DFT results

A lanthanum-on-indium antisite in LaInGeS$_4$ in P2$_1$ (in the growth that favours it most) was studied in r2SCAN+rVV10 with HSE06 band edges (remark: further charges may be stable), where its formation energy E$_f$ of the defect with charge +2 for a Fermi level at the top of the valence band equals -1.01 eV and its formation energy E$_f$ of the defect with charge 0 for a Fermi level at the top of the valence band equals 1.26 eV.

Within r2SCAN with HSE06 band edges, copper incorporated on the magnesium sublattice in magnesium selenate (MgSeO$_4$) in Pnma (in equilibrium with the phases into which the crystal would decompose) (remark: further charges may be stable) is found to have a formation energy E$_f$ of the defect with charge -1 for a Fermi level at the top of the valence band of 4.48 eV.

Within r2SCAN+rVV10 with HSE06 band edges, zirconium incorporated on the bismuth sublattice in bismuth triiodide (BiI$_3$) in P$\bar{3}$1m (in equilibrium with the phases into which the crystal would decompose) is found to have a formation energy E$_f$ of the defect with charge +1 for a Fermi level at the top of the valence band of -1.48 eV, a formation energy E$_f$ of the defect with charge 0 for a Fermi level at the top of the valence band of 0.45 eV, a formation energy E$_f$ of the defect with charge -1 for a Fermi level at the top of the valence band of 3.09 eV, a formation energy E$_f$ of the defect with charge -2 for a Fermi level at the top of the valence band of 5.85 eV and a formation energy E$_f$ of the defect with charge -3 for a Fermi level at the top of the valence band of 8.40 eV.

Within r2SCAN+rVV10 with HSE06 band edges, lithium incorporated on the mercury sublattice in Cu$_2$HgSiTe$_2$Se$_2$ in C2 (in the growth that favours it most) is found to have a formation energy E$_f$ of the defect with charge 0 for a Fermi level at the top of the valence band of 0.49 eV and a formation energy E$_f$ of the defect with charge -1 for a Fermi level at the top of the valence band of 0.51 eV.